First-principles data

YCo2Al5 (Immm) was studied in DFT-r2SCAN (remark: metallic, and in good metals electrons carry most of the heat), where its bulk over shear modulus equals 2.01, its longitudinal sound speed equals 6.35 km/s, its transverse sound speed equals 3.47 km/s, its mean sound speed equals 3.87 km/s, its Debye temperature equals 456 K and its minimum lattice thermal conductivity equals 1.2 W/(m K). Within r2SCAN-L, Sc3S (Cmcm) (uniaxial [010] strain of +1.5%) is found to have a density of states within about 0.2 eV of the Fermi level of 0.912 states/eV per atom. Within r2SCAN+rVV10 shifted to the HSE06 gap, Ca2PdCl8 (C2/m) is found to have a refractive index at long wavelengths of 2.12, an electronic permittivity of 4.48, a refractive index at 589 nm of 2.54, a birefringence at long wavelengths of 0.194, a birefringence at 589 nm of 0.631 and an onset of direct absorption at 1 per μm of 2.22 eV. Within DFT-r2SCAN, La2N2Te (C2/c) is found to have a strongest infrared line of 297 cm-1, a strongest infrared line's intensity of 1216 km/mol, a total infrared intensity of 4605 km/mol and a highest polar longitudinal frequency of 494 cm-1. The (110) surface of TbPd2Sn (Fm-3m) (4.7 Å film) was studied in DFT-HSE06 (remark: doubtful: it includes the strain energy of another functional's geometry), where its surface energy equals 0.91 J/m2. Within DFT-r2SCAN, Ni2Cu3Au4 (C2/m) is found to have a reflectance (450 nm) of 56 %, a reflectance (550 nm) of 62 %, a reflectance (633 nm) of 66 % and a reflectance (650 nm) of 66 %. Within PET-OMat-S (machine-learned potential), Nb2Rh9Zn (P4/mmm) is found to have an elastic constant C44 of 143.4 GPa and a Poisson's ratio (Hill average) of 0.287. Ba2As2TeO9 (P-1) was studied in r2SCAN shifted to the HSE06 gap, where its refractive index at 589 nm (at 22° from a) equals 1.80, its refractive index at 589 nm (at 35° from c) equals 1.88 and its refractive index at 589 nm (at 52° from b) equals 1.88. C14H28MnN6O4S2 (P-1) was studied in r2SCAN + spin-orbit coupling, where its spin magnetisation equals 0.11 T. Sb_i in ordered AlSb0.125As0.875 (F-43m) was studied in DFT-HSE06, where its relaxation energy (hole capture at charge 0) equals 0.51 eV, its mean phonon energy (hole capture at charge 0) equals 20 meV, its lower bound on the Huang Rhys factor (hole capture at charge 0) equals 25.4, its classical barrier to nonradiative capture (hole capture at charge 0) equals 0.27 eV and its emission peak if radiative (hole capture at charge 0) equals 0.74 eV. Within DFT-r2SCAN, TiAu2Zn (Fm-3m) is found to have a plasma frequency of 4.98 eV, a rms Fermi velocity of 5.49 ×10⁵ m/s and a resistivity times mean free path of 11.4 ×10⁻¹⁶ Ω m². Within r2SCAN+rVV10, Tl3InGa2I6 (C2/m) is found to have a volume of 39.2 Å³/atom. Fe2Rh8Zn2SnPb3 (I4/mmm) ([001] axis strained by +1.6%, remaining dimensions unchanged) was studied in DFT-r2SCAN, where its magnetic moment equals 0.52 μB/atom. Within DFT-r2SCAN, YNiBC (P4/nmm) is found to have an absorption of a small sphere in water (400 to 700 nm) of 17 μm²/μm³ and an absorption of a small sphere in water (700 to 1350 nm) of 5.8 μm²/μm³. BaLaNi2Ge4 (Amm2) was studied in DFT-r2SCAN, where its plasma frequency equals 4.16 eV, its rms Fermi velocity equals 5.37 ×10⁵ m/s, its resistivity times mean free path equals 15.8 ×10⁻¹⁶ Ω m², its lowest plasma frequency equals 2.86 eV, its highest plasma frequency equals 4.97 eV and its resistivity times mean free path along best axis equals 10.9 ×10⁻¹⁶ Ω m². Within DFT-r2SCAN, Mg2ZnO3 (R3m) is found to have a volume of 11.8 Å³/atom. ZrGaSn (Cmcm) was studied in DFT-r2SCAN, where its unscreened plasma energy of free electrons equals 4.68 eV, its least unscreened plasma energy over polarisations equals 3.89 eV, its lowest plasmon equals 15.45 eV, its sunlight absorbed by an opaque piece equals 44 %, its daylight through a 10 nm film equals 18 % and its width of hyperbolic range equals 0.00 eV. BaCa2Ga2Al3 (P63/mmc) was studied in DFT-r2SCAN, where its electrons per atom (filled shells, Ba 5p) equals 5.9, its band centre from the Fermi level (filled shells, Ba 5p) equals -14.19 eV, its electrons per atom (filled shells, Ga 4s) equals 1.4, its band centre from the Fermi level (filled shells, Ga 4s) equals -5.86 eV, its electrons per atom (filled shells, Ga 4p) equals 2.9 and its band centre from the Fermi level (filled shells, Ga 4p) equals -2.05 eV. disilicon dinitride oxide (010) covered by Sr2Nb5O9(001) was studied in r2SCAN+rVV10 (remark: this method failed a lab check: work of separation), where its work of separation equals 2.18 J/m². Neutral Va_Ba (next to 5 Ag and 2 Ga) in Ba4Ag3Ga (Pmm2) (32-atom simulation cell, with respect to the elemental phases) was studied in DFT-PBEsol, where its formation energy equals 1.85 eV. Within DFT-HSE06, HgAl2S4 (Fd-3m) is found to have a theoretical least direct gap of 2.37 eV. Ba2In7Ge (P-4m2) was studied in DFT-r2SCAN, where its field gradient Vzz (Ba) equals 1.72 ×10²¹ V/m², its field gradient's asymmetry (Ba) equals 0.68, its quadrupole coupling size (Ba) equals 9.82 MHz, its highest NQR line (Ba) equals 5.28 MHz, its field gradient Vzz (Ge) equals -9.92 ×10²¹ V/m² and its field gradient's asymmetry (Ge) equals 0.00. Positive charge carriers (holes) in RbBS2 (R-3c) was studied in HSE06 + spin-orbit coupling, where its Seebeck coefficient at 600 K (doping 1e+18 per cm³) equals 662 μV/K, its Seebeck coefficient at 600 K (doping 1e+19 per cm³) equals 464 μV/K, its Seebeck coefficient at 600 K (doping 1e+20 per cm³) equals 269 μV/K and its Seebeck coefficient at 600 K (doping 1e+21 per cm³) equals 100 μV/K. Within DFT-r2SCAN, LiBaMg2AlSi3O10F2 (P1) is found to have a hole mass (at 2° from a) of 12 m_e and a hole mass (at 10° from the normal to the ac plane) of 16 m_e. Within the RPA on formation and cohesion (on r2SCAN's orbitals), Li3CaCuTe3 (R3m) is found to have a formation energy by the RPA of -1.15 eV per atom and a cohesive energy by the RPA of 3.12 eV per atom. Within DFT-r2SCAN, Zr3CuS (Cmcm) is found to have an interband ε2 (3 eV) of 10 and an interband ε2 (5 eV) of 7.5. Within DFT-PBEsol, MnFe5Ga4 (P4/mmm) is found to have a magnetic moment of 0.42 μB/atom. Within DFT-HSE06, GaAlSbAs (R3m) is found to have a theoretical least direct gap of 0.22 eV and a theoretical band gap with spin-orbit coupling of 0.00 eV. Ni2ScNbO6 (P21/c) was studied in r2SCAN+U, where its magnetic moment equals 0.00 μB/atom. Within DFT-r2SCAN, LaMg2SnN (P4/mmm) is found to have a resistivity times mean free path along worst axis of 257 ×10⁻¹⁶ Ω m². An ultrathin sheet of SnAsTe3 (R3m) (layer count 2) was studied in r2SCAN+rVV10, where its cleavage energy equals 0.37 J/m2. Within r2SCAN+rVV10 with HSE06 band edges, P4/nmm LaOCl(001) on F-43m InP(100) is found to have a valence offset (film less substrate) of -2.76 eV and a conduction offset (film less substrate) of 1.46 eV.